* Th6Mn23-type Yb6Fe23 in #225: DFT-r2SCAN formation enthalpy 0.06 eV per atom